Computed values

A Se_i center in ordered Mg0.5Zn0.5Se (Cm, no. 8) was studied in r2SCAN+rVV10 with HSE06 band edges, where its no. of unpaired electrons for defect charge +2 equals 0.00, its no. of unpaired electrons for defect charge +1 equals 1, its no. of unpaired electrons for defect charge 0 equals 0.00 and its no. of unpaired electrons for defect charge -2 equals 0.00. Within DFT (r2SCAN), t-LaNbO4 (T/K = 300) is found to have a lattice thermal conductivity along the a axis within a single 100 nm grain of 2.8 W m⁻¹ K⁻¹, an intragranular κ_lat along the b axis (grain size 100 nm) of 2.8 W m⁻¹ K⁻¹ and a lattice thermal conductivity along the c axis within a single 100 nm grain of 2.3 W m⁻¹ K⁻¹. Within MS0, CeInLi2 (P4/mmm, no. 123) (+3% [001]/[100] shear strain) (remark: doubtful: the differences between the cells may be largely numerical noise or rounding) is found to have a shear stress component of 1.140 GPa. Within r2SCAN+rVV10, the rocksalt BaSe (110) surface (Fm-3m, no. 225) (terminated by a half layer of BaSe, with BaSe beneath) is found to have a calculated E_gap at the surface of 2.15 eV. Within DFT (r2SCAN), the ordered In0.25Al0.75As0.75Sb0.25 (010) surface (Cm, no. 8) (6.3 Å thick) is found to have a conduction band minimum below the vacuum level of 4.80 eV. Within TM, UFe2Si2 (I4/mmm) (+0.75% biaxial strain in the (001) plane) (remark: doubtful) is found to have an atomic volume of 14.2 A^3/atom. Within r2SCAN0, Ba24O36Sr11Zn (Pm, no. 6) is found to have a total magnetic moment per atom of 0.00 μ_B/atom. Within r2SCAN+rVV10, GeLa2Te4 (Cmcm, no. 63) is found to have an atomic volume of 30.6 A^3/atom.